DFT results

F$_{4}$NiO$_{12}$V$_{7}$ (#8) by PBE+U -> volume of the unit cell (48 atoms) 524.2 Å³, volume per atom 10.92 Å³
Nb$_{5}$W$_{3}$ (#155) by LDA -> conventional cell volume (hexagonal axes) 404.7 Å³, number of atoms in the cell 24
Fe$_{3}$Mn$_{2}$Ni$_{2}$Pd$_{3}$ (#99) by SevenNet-0 (machine-learned potential) (remark: not the ground state; doubtful: it relaxed to a cell whose proportions differ from the given one's by over 8%) -> unit-cell volume 126.2 Å³, number of atoms in the cell 10
Nb3SeBr7 (P3m1) by r2SCAN -> cell volume V 299.4 Å³, number of atoms in the cell 11, volume per atom 27.22 Å³
CoFe$_{3}$Ni$_{4}$Pt$_{4}$ (#25) by EAM (force field) -> conventional cell volume (12 atoms) 144.3 Å³
Zn4SSeTe2 (Pmm2) by PBEsol -> conventional cell volume 159.0 Å³, number of atoms in the cell 8
Y4Zr3O12 (P-1) by SevenNet-l3i5+D3(BJ) (machine-learned potential) -> unit cell volume 255.0 Å³, number of atoms in the cell 19
Co$_{4}$Ge$_{6}$La (#121) by r2SCAN -> cell volume 342.3 Å³, number of atoms in the cell 22, volume per atom 15.56 Å³
Al$_{3}$BGaP$_{5}$ (#160) by r2SCAN+rVV10 -> volume of the unit cell (hexagonal axes) 559.8 Å³, number of formula units Z 3, volume per atom 18.66 Å³
Cu$_{2}$(SeO$_{3}$)$_{2}$·H$_{2}$O (#14) by r2SCAN+U -> conventional cell volume 618.3 Å³, number of atoms in the cell 52
Cu$_{4}$InLa$_{3}$O$_{8}$ (#166) by PET-OMAD-S (machine-learned potential) -> conventional cell volume (hexagonal axes, Z = 3) 803.1 Å³
SrCaGe2N2 (P21/m) by N12 -> unit cell volume 200.1 Å³, number of formula units Z 2
CMgN$_{2}$ (#122) by r2SCAN -> volume of the unit cell (16 atoms) 121.9 Å³
Ag$_{2}$NbRh (#123) by LDA -> volume of the conventional unit cell (4 atoms) 62.59 Å³, volume per atom 15.65 Å³
AlGa$_{3}$Sb$_{4}$ (#215) by r2SCAN+rVV10 -> unit cell volume 229.1 Å³, number of formula units Z 1, volume per atom 28.63 Å³
Sn4HgPbS2Te4 (Cm) by PBEsol -> cell volume V 698.5 Å³, number of formula units Z 2
marcasite-type OsP$_{2}$ (#58) by LDA -> conventional cell volume 86.21 Å³, number of atoms in the cell 6
Ba$_{5}$O$_{28}$Ru$_{8}$ (#12) by r2SCAN -> unit cell volume 1255 Å³, number of atoms in the cell 82
Cu$_{3}$Zn (#225) by MS-PBEl -> volume of the conventional unit cell 190.9 Å³, number of formula units Z 4
Bi$_{2}$GeTe$_{4}$ (#166) by r2SCAN+rVV10 -> unit cell volume (hexagonal axes) 682.5 Å³, number of atoms in the cell 21
OPb (#14) by r2SCAN+rVV10 -> unit cell volume (Z = 8) 311.2 Å³
ordered Hg$_{0.5}$Zn$_{0.5}$S (#160) by LDA -> volume of the unit cell (hexagonal axes, 12 atoms) 257.1 Å³
CaIrMg$_{2}$ (#63) by MACE-MPA-0 (machine-learned potential) -> unit cell volume (16 atoms) 359.8 Å³
CGeSn$_{2}$Ti$_{4}$ (#6) by PET-OMat-S (machine-learned potential) -> volume of the unit cell 154.2 Å³, number of formula units Z 1